Calculated properties

[HSE] MgZn3Cl8 [C2]: calculated bandgap energy = 5.97 eV
[HSE] Ba2CuSb2 [C2/m]: calculated bandgap energy = 0.14 eV
[r²SCAN] AlRhNiY2 [Imm2]: calculated bandgap energy = 0.00 eV
[GGA-PBEsol] Cs3SbO4 [Imm2], on the lattice of Cs3BiO4: calculated bandgap energy = 2.70 eV